{"compound": "monoclinic Al2BaAs2", "space_group": "P2_1/c, No. 14", "system": "conduction electrons", "method": "r2SCAN + SOC", "max. power factor/τ (T = 300 K) [×10¹⁰ W/(m K² s)]": 11, "max. power factor/τ (T = 600 K) [×10¹⁰ W/(m K² s)]": 26, "max. power factor/τ (T = 900 K) [×10¹⁰ W/(m K² s)]": 36}
{"compound": "monoclinic SnBa2Te5", "space_group": "Cm, No. 8", "method": "HSE", "computed electronic band gap E_g with SOC included [eV]": 0.00}
{"compound": "Ir3AlCu2", "space_group": "P4mm", "method": "GGA-PBEsol", "volume per atom [Å³/atom]": 13.1}
{"compound": "ThNi2(10-10)/cubic GeTe(111) stack", "method": "r2SCAN+rVV10", "remark": "this method failed a lab check: work of separation", "ideal work of separation (W_sep) [J m⁻²]": 3.21}
{"compound": "trigonal ZnGeF6", "space_group": "P-31c, No. 163", "method": "HSE", "computed smallest direct gap [eV]": 7.048}
{"compound": "trigonal ordered CsGdSe1.5S0.5", "space_group": "P3m1, No. 156", "method": "r2SCAN+rVV10", "selenium 4p band centre (filled states only, valence band top at zero) [eV]": -1.36, "number of 3p electrons per sulfur atom in filled states": 4.9, "sulfur 3p band centre (filled states only, valence band top at zero) [eV]": -1.74}
{"compound": "tetragonal YbB4", "space_group": "P4/mbm, No. 127", "method": "r²SCAN", "magnetic moment per atom [μB/atom]": 0.00}
{"compound": "interfacial gallium impurity on silicon lattice sites, TiSi(010) on Si(110)", "system": "sheet concentration of 1.59×10¹⁴ atoms/cm²", "method": "r²SCAN", "remark": "an idealized interface; this method failed its lab check", "electron Schottky barrier height [eV]": 0.40, "p-type Schottky barrier height [eV]": 0.38}
{"compound": "IrSi/Si(111) stack, with interfacial S", "method": "r²SCAN", "interfacial energy [J m⁻²]": 0.59}
{"compound": "Ce2NSBr2", "space_group": "Pmc21", "method": "HSE", "computed bandgap energy [eV]": 1.97}
{"compound": "orthorhombic TiCeF6", "space_group": "Immm, No. 71", "method": "HSE", "computed E_g (direct) [eV]": 3.12}
{"compound": "hexagonal ordered W0.25Mo0.75Te0.5Se1.5", "space_group": "P-6m2, No. 187", "method": "r2SCAN+rVV10", "second-order elastic constant C11 [GPa]": 176, "second-order elastic constant C12 [GPa]": 41.1, "second-order elastic constant C13 [GPa]": 11.4, "second-order elastic constant C33 [GPa]": 47.4, "second-order elastic constant C44 [GPa]": 16.2}